Simulation summary

We ran PBEsol on tetragonal AuNb2 (#129) and found that its conventional cell volume is 104.2 Å³ and its number of atoms in the cell is 6.
We ran r2SCAN+rVV10 on triclinic TcSn3AlHg4Ag7Te8Se8 (#1) and found that its conventional cell volume (32 atoms) is 951.4 Å³.
When BaVMnP2 (F222) is calculated with PBEsol (remark: not the ground state), the conventional cell volume (Z = 12) is 1113 Å³.
When tetragonal SnW (#139) is calculated with r2SCAN, the conventional cell volume (Z = 4) is 164.5 Å³ and the volume per atom is 20.57 Å³.
We ran HSE06 on monoclinic AgCuIn2 (#6) and found that its conventional cell volume (Z = 1) is 79.04 Å³ and its volume per atom is 19.76 Å³.
We ran SevenNet-0 (machine-learned potential) on monoclinic Al8Cu3Rh (#5) and found that its conventional cell volume is 361.1 Å³, its number of atoms in the cell is 24 and its volume per atom is 15.05 Å³.
We ran r2SCAN on tetragonal Pt4Ni4Mn (#139) and found that its conventional cell volume (Z = 2) is 236.7 Å³ and its volume per atom is 13.15 Å³.
When orthorhombic AgAuY (#63) is calculated with optB88-vdW, the conventional cell volume (Z = 4) is 259.7 Å³.
When tetragonal NbMg4SO4 (#87) is calculated with r2SCAN, the conventional cell volume is 226.8 Å³, the number of formula units Z is 2 and the volume per atom is 11.34 Å³.
We ran r2SCAN on tetragonal Ga2Pa (#141) and found that its conventional cell volume (12 atoms) is 251.2 Å³ and its volume per atom is 20.93 Å³.
We ran PBEsol on tetragonal Mo5W2V (#139) and found that its conventional cell volume is 241.9 Å³, its number of atoms in the cell is 16 and its volume per atom is 15.12 Å³.
When Cu3Au-type Pt3Hf is calculated with SevenNet-0 (machine-learned potential), the conventional cell volume (Z = 1) is 65.67 Å³.
We ran r2SCAN on orthorhombic VLaO2N (#19) and found that its conventional cell volume (Z = 4) is 238.2 Å³ and its volume per atom is 11.91 Å³.
We ran r2SCAN on cubic Re3Ge3As4 (#229) and found that its conventional cell volume (40 atoms) is 676.8 Å³ and its volume per atom is 16.92 Å³.
When γ-TiCu (P4/nmm) is calculated with PET-MAD-S 1.6 (machine-learned potential), the conventional cell volume is 56.55 Å³, the number of atoms in the cell is 4 and the volume per atom is 14.14 Å³.
We ran r2SCAN on AgCdGaS3 (Cm) and found that its conventional cell volume (12 atoms) is 273.8 Å³.
We ran r2SCAN on pyrochlore indium digermanate and found that its conventional cell volume is 923.5 Å³ and its number of atoms in the cell is 88.
We ran r2SCAN on monoclinic Ga2In2SeS3 (#6) and found that its conventional cell volume is 234.8 Å³ and its number of formula units Z is 1.
We ran r2SCAN on rhombohedral Cu3BaS3 (#148) and found that its conventional cell volume (hexagonal axes) is 858.9 Å³, its number of formula units Z is 6 and its volume per atom is 20.45 Å³.
We ran GFN1-xTB (tight binding) on InP (indium monophosphide) and found that its conventional cell volume (8 atoms) is 213.3 Å³.
We ran PET-MAD-S 1.6 (machine-learned potential) on orthorhombic NiFeB2 (#31) and found that its conventional cell volume is 61.73 Å³ and its number of atoms in the cell is 8.
We ran PBEsol on tetragonal FeYSi (#129) and found that its conventional cell volume (6 atoms) is 102.8 Å³.
When Sn2BiSb3Te8 (Pm) is calculated with PBE, the conventional cell volume (Z = 1) is 459.4 Å³.
When 1T-vanadium(IV) selenide is calculated with HSEsol, the conventional cell volume (Z = 1) is 61.89 Å³.
When tetragonal ZnMn2Ni (#123) is calculated with revPBE, the conventional cell volume is 53.48 Å³, the number of atoms in the cell is 4 and the volume per atom is 13.37 Å³.
When trigonal WSi3C4 (#156) is calculated with PET-MAD-S 1.6 (machine-learned potential), the conventional cell volume (8 atoms) is 87.03 Å³ and the volume per atom is 10.88 Å³.
When orthorhombic Zn4TeS3 (#31) is calculated with r2SCAN+rVV10, the conventional cell volume is 341.1 Å³ and the number of formula units Z is 2.
When orthorhombic Hg4Sr2Ba (#71) is calculated with r2SCAN, the conventional cell volume is 462.7 Å³, the number of formula units Z is 2 and the volume per atom is 33.05 Å³.
When tetragonal Al2BaGe2 (#139) is calculated with r2SCAN, the conventional cell volume (10 atoms) is 237.8 Å³ and the volume per atom is 23.78 Å³.
When cubic AlIrCoTa (#216) is calculated with r2SCAN, the conventional cell volume (Z = 4) is 229.1 Å³.
We ran PBE on GdErV2O8 (I-4m2) and found that its conventional cell volume is 330.6 Å³, its number of formula units Z is 2 and its volume per atom is 13.78 Å³.
We ran PBE+U on SbFeO3 (R3c) and found that its conventional cell volume (hexagonal axes) is 400.8 Å³ and its number of formula units Z is 6.